[r2SCAN meta-GGA] MgMnSe2 (space group P4/mmm, #123), at 2.5 GPa (remark: not the ground state): density of states within about 0.4 eV of the Fermi level = 0.044 states/eV per atom, spin polarisation near the Fermi level = 30.52 %, largest spin moment on one atom = 4.596 μB, orbital moment of the most magnetic element = 0.005 μB
[DFT (PBEsol)] VPd4Au3 (space group Fmmm, #69), -3% biaxial strain in the (001) plane: density of states within about 0.4 eV of the Fermi level = 0.778 states/eV per atom, largest spin moment on one atom = 1.280 μB, mean in-plane stress, positive in tension = -6.723 GPa
[TASK] La2Rh3CuGa4 (space group P-4m2), Pt substituting for Rh (4-fold site), 16.7% Pt: density of states within about 0.4 eV of the Fermi level = 0.605 states/eV per atom
[DFT (PBEsol)] Co3Ag (space group P-6m2, #187), Ag-site Au (Au(Ag)), 1 in 9: density of states within about 0.4 eV of the Fermi level = 0.966 states/eV per atom, spin polarisation near the Fermi level = -56.42 %, net spin moment of the cell = 41.99 μB, largest spin moment on one atom = 1.644 μB
[AM05] SrNiSi (space group P4/nmm, #129): density of states within about 0.4 eV of the Fermi level = 0.667 states/eV per atom
[HSE06 hybrid DFT] Ca2Nb2SnGe (space group Cmcm), +0.5% uniaxial strain along [010]: density of states within about 0.4 eV of the Fermi level = 0.520 states/eV per atom, energy relative to the unstrained cell = 0.138 meV/atom, uniaxial stress, positive in tension = 0.404 GPa
[HSE12s] Ca2Cu4Ga3Si (space group P-4m2, #115), Cu-site Au (Au(Cu)) (site 1 of 3), 25% Au (remark: doubtful): density of states within about 0.4 eV of the Fermi level = 0.339 states/eV per atom
[HISS] Hf2TiSe4Te2, neutral Se vacancy (site 2 of 4) in a sheet, 27-atom cell: density of states within about 0.4 eV of the Fermi level = 0.275 states/eV per atom
[DFT (PBEsol)] SrIrRhO6 (space group P312), neutral O vacancy, 27-atom cell: density of states within about 0.4 eV of the Fermi level = 0.703 states/eV per atom, net spin moment of the cell = 0.000 μB, largest spin moment on one atom = 0.000 μB
[DFT-LDA] WTi3C4 (space group I4/mmm, #139): density of states within about 0.4 eV of the Fermi level = 0.305 states/eV per atom
[MS-B86bl] La4GePTe2 (space group Cmmm, #65): density of states within about 0.4 eV of the Fermi level = 0.355 states/eV per atom
[DFT (PBEsol)] Sr2MgPd3Ge4 (space group P-4m2, #115), neutral antisite Mg on the Pd sublattice (Mg(Pd)) (5-fold site), 30-atom cell: density of states within about 0.4 eV of the Fermi level = 0.468 states/eV per atom
[vdW-DF-cx] Mo3VSe8 (space group Pmm2, #25): density of states within about 0.4 eV of the Fermi level = 0.364 states/eV per atom
[MGGAC] TiIrAl3 (space group Pm-3m, #221), neutral H at an interstitial site (H(i)), 30-atom cell: density of states within about 0.4 eV of the Fermi level = 0.564 states/eV per atom, spin polarisation near the Fermi level = 61.66 %, net spin moment of the cell = 7.013 μB, largest spin moment on one atom = 0.910 μB
[r2SCAN+rVV10] Ta3Cr8Ga (space group P3m1, #156): density of states within about 0.4 eV of the Fermi level = 0.704 states/eV per atom
[rVV10] Ti3MoRu2 (space group P4/mmm): density of states within about 0.4 eV of the Fermi level = 0.692 states/eV per atom